Calculated properties

[rev-vdW-DF2] orthorhombic NdTe₃ [Cmcm] (remark: other calculations of this phase find no net moment): total spin moment = 3.03 μB/formula unit